DFT results

beta-silicon nitride (P6_3/m), V_Si-P_Si associate by r2SCAN (remark: P_Si–v_Si(-5) may not be converged; P_Si–v_Si can rearrange into a lower defect) → (3-/5-) level relative to the valence band maximum 5.07 eV
AuTe2F (Cm), (001) surface, ending in Te over F by r²SCAN+rVV10 → work function φ 4.4 eV
Y2Fe5C4 (Fmmm) by HSE06 → calculated E_g 0.0 eV
CdIn4I6 (P4/mnc) by r²SCAN+rVV10 → pressure shift rate of the highest-frequency vibrational mode 5.4 cm-1/GPa, mode gamma of the highest-energy phonon 0.70, minimum of −∂ln ω_i/∂ln V over modes with ω_i ≥ 50 cm-1 0.7, bulk modulus (K) 19 GPa